Computed values

[r2SCAN+U] gaspéite (nickelous carbonate): modulus of elasticity in shear = 77 GPa, E = 197 GPa